rock-salt lead monoselenide; SCAN; cell volume V (Z = 4) 233.0 Å³
orthorhombic ScNi2Zn10 (Cmcm); DFT (r2SCAN); cell volume V (52 atoms) 726.4 Å³
Ba2TiSnO6 (P4/mmm); MACE-MPA-0 (machine-learned potential); cell volume V 138.3 Å³; number of atoms in the cell 10
tetragonal NpCuSbO (P4/nmm); DFT-PBEsol; cell volume V (Z = 2) 136.4 Å³
monoclinic Cs2TlAcCl6 (P21/c); r2SCAN+rVV10; cell volume V (Z = 2) 751.0 Å³; volume per atom 37.55 Å³
SrAl2O4 (P21); RPBE; cell volume V (28 atoms) 409.9 Å³
tetragonal Sr2ZnSn2OS6 (P-421m); rVV10; cell volume V 607.4 Å³; number of atoms in the cell 24
hexagonal TiPdIn (P63/mmc); LAK; cell volume V 110.2 Å³; number of formula units Z 2; volume per atom 18.36 Å³